Simulation summary

Within DFT-LDA, NaSbSe2 (R-3m) (+1.5% biaxial strain in the (11-20) plane) is found to have an energy relative to the unstrained cell of 2.756 meV/atom and a mean in-plane stress, positive in tension of 1.197 GPa.